Simulation summary

compound  space group  functional  result
FePt4  C2/m  EAM (force field)  volume of the unit cell 141.6 Å³; number of formula units Z 2
Ti8Ge  P-62m  r²SCAN  volume of the unit cell (Z = 1) 152.5 Å³